DFT results

| crystal | space group | theory | result |
|---|---|---|---|
| ilmenite-type magnesium metasilicate | - | MACE-MPA-0+D3(BJ) (machine-learned potential) | unit-cell volume (hexagonal axes) 265.3 Å³; number of atoms in the cell 30 |
| GeIn4Sb2Se | I-42m | PBEsol | cell volume V 511.4 Å³; number of formula units Z 2 |
| Co5Fe3 | I4/mmm | PBEsol | conventional cell volume (16 atoms) 171.8 Å³ |
| Rh2Zn2H | Cmce | r2SCAN | unit cell volume 227.4 Å³; number of atoms in the cell 20 |
| Mg6Mo2O9 | C2/m | r2SCAN+U | conventional cell volume (Z = 4) 692.9 Å³ |
| ordered Si0.3Ge0.7 | R3m | PET-OMat-S (machine-learned potential) | cell volume V (hexagonal axes) 681.5 Å³; number of atoms in the cell 30 |
| CuGaSiTe4 | I-4 | HSE06 | conventional cell volume 417.5 Å³; number of atoms in the cell 14 |
| AgCdZr2 | P4mm | r2SCAN | volume of the conventional unit cell (4 atoms) 83.56 Å³ |
| BiClI5In2K | P1 | r2SCAN | conventional cell volume (Z = 1) 451.2 Å³ |
| MgHg2Zn2S5 | C2221 | r2SCAN | volume of the conventional unit cell 905.5 Å³; number of atoms in the cell 40 |
| C2SiTa | P63mc | r2SCAN | unit cell volume 98.18 Å³; number of formula units Z 2; volume per atom 12.27 Å³ |
| chalcopyrite zinc tin diarsenide | - | PET-MAD-S 1.6 (machine-learned potential) | unit cell volume 405.0 Å³; number of formula units Z 4 |